Crystal & Space group & Functional & Result \\
\hline
RhNiAg2F8 & P2/m, no. 10 & r2SCAN+U & field gradient Vzz (Rh) 8.05 ×10²¹ V/m²; field gradient's asymmetry (Rh) 0.60 \\
β-copper pyrophosphate & - & r2SCAN+U & field gradient Vzz (Cu) -18.5 ×10²¹ V/m²; field gradient's asymmetry (Cu) 0.03; quadrupole coupling size (Cu) 98.3 MHz; highest NQR line (Cu) 49.1 MHz; field gradient Vzz (P) 6.40 ×10²¹ V/m²; field gradient's asymmetry (P) 0.28 \\